With PET-OMAD-S (machine-learned potential), we obtain for chalcopyrite AgAlSe₂ a mean lattice thermal conductivity at 300 K of 0.825 W/(m K), a lattice thermal conductivity across the c axis at 300 K of 0.843 W/(m K), a lattice thermal conductivity along the c axis at 300 K of 0.789 W/(m K) and a mean lattice thermal conductivity at 300 K with a single isotope of each element of 0.828 W/(m K). Calculations on ScInGa2N4 (C2/m) with PET-OMat-S (machine-learned potential) yield a mean lattice thermal conductivity at 300 K of 4.736 W/(m K) and a mean lattice thermal conductivity at 300 K with a single isotope of each element of 4.743 W/(m K). With r2SCAN meta-GGA, we obtain for Li4MgZn3As4 (P-43m) a mean lattice thermal conductivity at 300 K of 5.248 W/(m K) and a mean lattice thermal conductivity at 300 K with a single isotope of each element of 5.404 W/(m K).